Computed values

Bi₁.₉₁₇Fe₀.₀₈₃S₃ (Pnma), random-alloy phase by r²SCAN+rVV10 → mean atomic volume 24.9 Å3/atom
Y₂SiS (I4₁/amd), temperature: 300 by HSE (remark: without scattering by electrons; metallic, and in good metals electrons carry most of the heat; the lattice part leaves out scattering by electrons, so may be too high) → maximum directional lattice thermal conductivity κ_lat at T = 300 K (BTE with HSE06 force constants) 15.89 W/(m K), Tr(κ_L)/3 of the isotope-pure crystal at 300 K from the phonon Boltzmann equation with HSE06 14.48 W/(m K), aa component of the lattice thermal conductivity tensor at 300 K (phonon Boltzmann equation, DFT-HSE06) 15.89 W/(m K), lattice thermal conductivity along the b axis at 300 K from the Boltzmann transport equation with HSE06 15.89 W/(m K), lattice thermal conductivity along the c axis at 300 K (BTE, HSE06) 11.47 W/(m K)
TmAl2 (Fd-3m), (100) surface, ending in Tm over 2 Al and, on the other side, ending in 2 Al over Tm by r²SCAN → average surface formation energy 1.63 J m-2, directionally averaged mean tensile surface stress f 1.5 N/m
Pd₅P (Cmme) by vdW-DF3-opt1 → formation energy per atom -0.13 eV/atom
Cs₄AuI₂Br (P2/m) by r²SCAN+rVV10 → shortest Cs–Au bond length 3.62 Å, shortest Cs–Br bond length 3.62 Å, shortest Cs–I bond length 3.80 Å
HfPtAl (P-62m) by PBEsol + spin-orbit coupling → ρ (I ∥ a) at 300 K 280 uOhm cm, ρ (I ∥ c) at 300 K 42 uOhm cm
Mg₅In₆ (C2/m) by r²SCAN → Re ε_r at 633 nm wavelength -32, ε″(633 nm) 21
4H-carborundum, Cᵢ-Nᵢ associate by r²SCAN (remark: N_i can rearrange into a lower defect) → binding energy E_b for Cᵢ⁺ + Nᵢ⁰ -> (Cᵢ-Nᵢ)⁺ (positive means attraction) 4.20 eV, binding energy E_b for Cᵢ⁰ + Nᵢ⁻ -> (Cᵢ-Nᵢ)⁻ (positive means attraction) 2.56 eV
C₁₇H₁₅BF₂N₂O₂ (P1̄) by r²SCAN+rVV10 → mean atomic volume 9.3 Å3/atom
ordered InSb₀.₇₅As₀.₂₅ (Pm3̄m) by HSE → mean density of states in a window of roughly ±0.4 eV centred on E_F 0.489 states/eV per atom, highest Gamma-point phonon wavenumber of the calculated cell 144.7 cm-1
MAX-phase Sc₂GaC by r²SCAN → principal EFG component V_zz at the Sc site 0.92 ×10²¹ V/m², asymmetry parameter of the electric field gradient at Sc 0.00, magnitude of the Sc quadrupole coupling constant 4.90 MHz, frequency of the uppermost Sc NQR line 1.05 MHz, principal EFG component V_zz at the Ga site -20.3 ×10²¹ V/m², asymmetry parameter of the electric field gradient at Ga 0.00
BiSiSe₃ (R3̄), V_Si defect, in the growth environment that most promotes this defect by r²SCAN+rVV10 with HSE06 band edges (remark: further charges may be stable) → formation energy ΔE_f with the Fermi level at the center of the bandgap 0.53 eV
EuGaTeO₆ (P312) by r²SCAN → formation energy per atom -2.04 eV/atom
Sr₂Gd₂Ge₂O (I4/mmm) by r²SCAN → interband ε_2 at 3 eV 8.6, interband ε_2 at 5 eV 5.6
CsHgF₃ (100) with a ZrSiS (001) overlayer by r²SCAN+rVV10 → minimum distance across the interface d_min 2.04 Å, interface dipole potential step ΔV 0.20 eV
La₃Mg₃Pd₂In (P6̄2m) by r²SCAN → principal EFG component V_zz at the La site -10.2 ×10²¹ V/m², asymmetry parameter of the electric field gradient at La 0.49, magnitude of the La quadrupole coupling constant 50.8 MHz, frequency of the uppermost La NQR line 10.6 MHz, principal EFG component V_zz at the Mg site -0.16 ×10²¹ V/m², asymmetry parameter of the electric field gradient at Mg 0.69